Simulation summary

Q: What does r2SCAN meta-GGA give for triclinic Hf$_6$TeO$_{14}$ (P$\bar{1}$)?
A: The crystallographic density D$_x$ is 9.29 g/cc, the decomposition energy (negative if stable) is 41 meV/atom and the cohesive energy (E$_{coh}$) is 7.19 eV atom⁻¹.